DFT results

| Compound | Symmetry | Functional | Reflectance (450 nm) [%] | Reflectance (550 nm) [%] | Reflectance (633 nm) [%] | Reflectance (650 nm) [%] |
|---|---|---|---|---|---|---|
| SrMg$_{10}$Zn$_2$ | Fmmm, No. 69 | r2SCAN meta-GGA | 81 | 82 | 81 | 81 |
| La3PtAu2 | Immm | r2SCAN meta-GGA | 34 | 86 | 83 | 81 |
| HfZr$_2$N | Immm, No. 71 | r2SCAN meta-GGA | 49 | 53 | 55 | 55 |
| Rh6IrPd | P4/mmm | r2SCAN meta-GGA | 77 | 81 | 82 | 82 |
| Nb$_6$W$_5$Al | Immm, No. 71 | r2SCAN meta-GGA | 54 | 59 | 63 | 63 |
| Ni(O$_2$)F | C222$_1$, No. 20 | r2SCAN+U | 17 | 10 | 37 | 38 |
| Ba$_4$AgZn$_3$ | Pmm2, No. 25 | r2SCAN meta-GGA | 43 | 58 | 64 | 64 |
| YAu4Ga2Al | R-3m | r2SCAN meta-GGA | 60 | 63 | 65 | 67 |
| ThPtSi | I4$_1$md, No. 109 | r2SCAN meta-GGA | 43 | 44 | 41 | 41 |
| Pr$_3$Ag$_4$Sn$_4$ | Immm, No. 71 | r2SCAN meta-GGA | 51 | 48 | 47 | 47 |
| La$_4$AgAu$_3$ | Pm, No. 6 | r2SCAN meta-GGA | 45 | 58 | 62 | 62 |
| Y3Mg9Rh2 | Immm | r2SCAN meta-GGA | 56 | 61 | 65 | 64 |
| Mg$_5$Ge$_2$Bi$_2$ | Cmce, No. 64 | r2SCAN meta-GGA | 58 | 58 | 56 | 56 |
| Sc$_3$Pt$_4$In | R-3m, No. 166 | r2SCAN meta-GGA | 30 | 46 | 63 | 64 |
| BaPt$_2$ZnIn | I-4m2, No. 119 | r2SCAN meta-GGA | 46 | 43 | 54 | 56 |
| CeMgGa | P-62m, No. 189 | r2SCAN meta-GGA | 56 | 61 | 62 | 62 |
| ScZn11Al | C2/m | r2SCAN meta-GGA | 71 | 68 | 66 | 65 |
| Ca$_5$Ni$_6$Ge$_6$ | Im-3m, No. 229 | r2SCAN meta-GGA | 40 | 54 | 49 | 47 |
| rhodium monosilicide | P2$_1$/c, No. 14 | r2SCAN meta-GGA | 47 | 48 | 50 | 50 |
| Mg3RhIr2In3 | P-62m | r2SCAN meta-GGA | 50 | 54 | 53 | 53 |
| CuAuZn | I4mm, No. 107 | r2SCAN meta-GGA | 50 | 81 | 87 | 87 |
| Mo$_2$Ir$_2$PtB$_5$ | Imm2, No. 44 | r2SCAN meta-GGA | 52 | 48 | 53 | 53 |
| Ag$_3$Zn$_7$Ga | P3m1, No. 156 | r2SCAN meta-GGA | 81 | 80 | 80 | 79 |
| AgZn$_2$Al | Pmmm, No. 47 | r2SCAN meta-GGA | 71 | 80 | 80 | 80 |